DFT results

r²SCAN+rVV10 shifted to the HSE06 gap run on Cs₂EuCl₄ in I4/mmm, #139 finished: long-wavelength index of refraction = 1.61, high-frequency dielectric constant = 2.58, index of refraction at 589 nm = 1.64, birefringence in the long-wavelength limit = 0.013, birefringence at a wavelength of 589 nm = 0.025, V-number = 20